DFT results

- Ca2La2Ru (space group P4/mmm, No. 123): optB88-vdW V/N 35.1 Å³ per atom
- Ba3Sr4Sn4 (space group Immm, No. 71): DFT-HSE06 computed minimum direct energy gap 0.54 eV, bandgap calculated with spin–orbit coupling (SOC) 0.37 eV, computed minimum vertical band gap in the presence of SOC 0.48 eV
- In5S8 (space group I-4m2, No. 119), Cd at the In position (CdIn) (4-fold site), substitution level 1/10: DFT-PBEsol unit cell dimension a 7.522 Å, c 10.72 Å, ⟨d⟩ from the doped site to its 4 NNs 2.506 Å, ΔV_atom/V_atom -0.016 %
- CuGePS (space group R3m, No. 160): r²SCAN+rVV10 shear modulus of elasticity 47 GPa, Young's modulus (Y) 119 GPa